First-principles data

[DFT (r2SCAN)] Ti2Mo2N3 in I4/mmm: cell volume V = 149.5 Å³, number of atoms in the cell = 14
[hybrid DFT (HSE06)] Sr4Cu6AlGa in Fmm2: cell volume = 1155 Å³, number of atoms in the cell = 48, volume per atom = 24.06 Å³
[DFT-PBEsol] Ti5WAu2 in P-4m2: conventional cell volume (8 atoms) = 127.1 Å³
[DFT (LDA)] Au2VTi5 in P-4m2: conventional cell volume = 121.6 Å³, number of atoms in the cell = 8